formula & space group & method & result \\
\hline
tetragonal LaAcPa2O8 & I-4m2 & DFT (r2SCAN) & per-atom electron population of the occupied O(2p) states 4.7; O 2p-band center vs. VBM (occupied states) -1.84 eV \\
hexagonal BaPdAs & P6_3/mmc & r2SCAN+rVV10 & per-atom electron population of the occupied Ba(5p) states 6.0; band center ε_5p − E_F of occupied Ba states -13.06 eV; per-atom electron population of the occupied Pd(4d) states 9.4; band center ε_4d − E_F of occupied Pd states -2.67 eV; per-atom electron population of the occupied As(4s) states 1.7; band center ε_4s − E_F of occupied As states -10.36 eV \\
Cs2LiFeH6 & P-3m1 & DFT (r2SCAN) & per-atom electron population of the occupied Cs(5p) states 6.0; Cs 5p-band center vs. VBM (occupied states) -9.16 eV; per-atom electron population of the occupied Fe(3d) states 6.8; Fe 3d-band center vs. VBM (occupied states) -1.56 eV; per-atom electron population of the occupied H(1s) states 1.4; H 1s-band center vs. VBM (occupied states) -3.14 eV \\
In3Ga3Sn8 & Immm & DFT (r2SCAN) & per-atom electron population of the occupied Ga(4p) states 1.9; band center ε_4p − E_F of occupied Ga states -4.38 eV; per-atom electron population of the occupied Sn(5s) states 1.6; band center ε_5s − E_F of occupied Sn states -6.64 eV; per-atom electron population of the occupied Sn(5p) states 2.3; band center ε_5p − E_F of occupied Sn states -3.16 eV \\